First-principles data

La4O4Se2S (Amm2) / r2SCAN (remark: signs depend on the cell's orientation) / ions' part of the Pockels coefficient (r13): 7.34 pm/V / ions' part of the Pockels coefficient (r51): 5.86 pm/V / ions' part of the Pockels coefficient (r33): 0.85 pm/V / ions' part of the Pockels coefficient (r42): -0.28 pm/V / ions' part of the Pockels coefficient (r23): -0.14 pm/V
3R-zirconium dichloride / r2SCAN and r2SCAN+rVV10 (remark: signs depend on the cell's orientation) / ions' part of the Pockels coefficient (r22): -0.48 pm/V / ions' part of the Pockels coefficient (r33): -0.05 pm/V / ions' part of the Pockels coefficient (r51): -0.02 pm/V / ions' part of the Pockels coefficient (r13): 0.00 pm/V